First-principles data

formula	space group	case	theory	result
ThAuSn	P3m1	-	r²SCAN	room-temperature resistivity 48.5 micro-ohm cm
trigonal K<sub>2</sub>S<sub>2</sub>O<sub>6</sub>	P321	gap: G0W0	the Bethe-Salpeter equation (on r2SCAN's bands)	Bethe-Salpeter binding energy E<sub>b</sub> of the first singlet exciton 2.800 eV; energy separation from S<sub>1</sub> to the first bright excitonic state 1084 meV; E(first non-dark singlet) − E(S<sub>1</sub>) 1082 meV; total oscillator strength of the lowest bright exciton 2.52 per nm³; oscillator strength f of the lowest-energy bright exciton, maximized over light polarization 7.6 per nm³; exciton singlet–triplet splitting 861.9 meV
Sr3FeOsO7	I4mm	-	r2SCAN+U	mass density 6.46 g/cm³
hexagonal In<sub>2</sub>Ca	P6<sub>3</sub>/mmc	-	GGA-PBEsol	mean atomic volume 26.0 Å³ per atom
trigonal Nb<sub>2</sub>C	P-3m1	-	PBE+rVV10L	mean atomic volume 14.0 Å³ per atom
rhombohedral Zr<sub>2</sub>Se<sub>3</sub>	R3m	-	r2SCAN+D4	lowest plasma energy ħω_p over all polarisations 1.10 eV; plasmonic FOM (−Re ε/Im ε) at 633 nm 0.00; optical reflectivity at a wavelength of 633 nm 37 %; solar absorptivity of a planar surface 67 %
hexagonal Mn<sub>4</sub>MgSe<sub>5</sub>	P6<sub>3</sub>/mmc	-	r2SCAN+rVV10	magnetic moment per atom 0.00 μB/atom
SrGaGeH	P3m1	-	MS2	calculated band gap E<sub>g</sub> 0.67 eV